gittinsite (CaZrSi$_{2}$O$_{7}$), substitutional Al on the Si site (AlSi) | r2SCAN with HSE06 band edges | zero-phonon line energy E$_{ZPL}$ for capture of an electron by the defect with charge 0 5.36 eV | Franck–Condon shift for electron capture at charge 0 1.19 eV | average phonon energy for electron capture in charge state 0 65 meV | lower bound on the HR factor for electron capture at charge 0 18.3 | configuration-coordinate crossing-point barrier for electron capture by the 0 charge state 3.65 eV | emission maximum assuming radiative electron capture by a center of charge 0 4.17 eV
LaPdSbO$_{6}$ in P312, substitutional Si on the Sb site (SiSb) | r2SCAN with HSE06 band edges (remark: further charges may be stable) | zero-phonon line energy E$_{ZPL}$ for capture of an electron by the defect with charge 0 2.31 eV | Franck–Condon shift for electron capture at charge 0 0.42 eV | average phonon energy for electron capture in charge state 0 59 meV | lower bound on the HR factor for electron capture at charge 0 7.0 | configuration-coordinate crossing-point barrier for electron capture by the 0 charge state 2.14 eV | emission maximum assuming radiative electron capture by a center of charge 0 1.89 eV
Na$_{2}$PdP$_{2}$O$_{7}$ in C2/c, substitutional C on the O site (CO), Wyckoff position 8f (0.11, 0.22, 0.01) | r2SCAN with HSE06 band edges | zero-phonon line energy E$_{ZPL}$ for capture of an electron by the defect with charge +1 2.35 eV | Franck–Condon shift for electron capture at charge +1 1.00 eV | average phonon energy for electron capture in charge state +1 74 meV | lower bound on the HR factor for electron capture at charge +1 13.6 | configuration-coordinate crossing-point barrier for electron capture by the +1 charge state 0.45 eV | emission maximum assuming radiative electron capture by a center of charge +1 1.35 eV
garnet-type Ca$_{3}$Zn$_{3}$Te$_{2}$O$_{12}$, Zn on the Ca site (ZnCa) | r2SCAN with HSE06 band edges | zero-phonon line energy E$_{ZPL}$ for capture of an electron by the defect with charge +1 3.40 eV | Franck–Condon shift for electron capture at charge +1 1.12 eV | average phonon energy for electron capture in charge state +1 53 meV | configuration-coordinate crossing-point barrier for electron capture by the +1 charge state 1.16 eV | emission maximum assuming radiative electron capture by a center of charge +1 2.28 eV | PL band width W(300 K) for electron capture by the +1 state 0.65 eV
MgAl$_{2}$TiO$_{6}$ in R3, substitutional Gd on the Mg site (GdMg) | r2SCAN with HSE06 band edges (remark: further charges may be stable) | ZPL for capture of a valence-band hole (initial charge state 0) 4.07 eV | Franck-Condon shift d$_{FC}$ for capture of a hole by a center of charge 0 0.96 eV | avg. phonon energy (h⁺ capture at q = 0) 80 meV | lower-bound Huang-Rhys factor for capture of a hole by the defect with charge 0 12.0 | classical barrier height E$_{b}$ for nonradiative h⁺ capture at q = 0 2.53 eV | emission peak energy for radiative hole capture in charge state 0 3.11 eV
Zn2TeSe in I-42d, Te on Zn's site | r2SCAN+rVV10 with HSE06 band edges | ZPL for capture of a valence-band hole (initial charge state -1) 1.52 eV | Franck-Condon shift d$_{FC}$ for capture of a hole by a center of charge -1 0.71 eV | avg. phonon energy (h⁺ capture at q = -1) 12 meV | lower-bound Huang-Rhys factor for capture of a hole by the defect with charge -1 60.2 | classical barrier height E$_{b}$ for nonradiative h⁺ capture at q = -1 0.23 eV | emission peak energy for radiative hole capture in charge state -1 0.81 eV
BaAl$_{2}$O(BO$_{3}$)$_{2}$ in R32, O interstitial (O$_{\mathrm{i}}$) | r2SCAN with HSE06 band edges | zero-phonon line energy E$_{ZPL}$ for capture of an electron by the defect with charge 0 3.32 eV | Franck–Condon shift for electron capture at charge 0 3.57 eV
4H-SiC, substitutional K on the Si site (KSi), Wyckoff position 2a (0, 0, 0) | r2SCAN with HSE06 band edges | zero-phonon line energy E$_{ZPL}$ for capture of an electron by the defect with charge +1 1.87 eV | Franck–Condon shift for electron capture at charge +1 0.21 eV | average phonon energy for electron capture in charge state +1 86 meV | lower bound on the HR factor for electron capture at charge +1 2.4 | configuration-coordinate crossing-point barrier for electron capture by the +1 charge state 3.29 eV | emission maximum assuming radiative electron capture by a center of charge +1 1.66 eV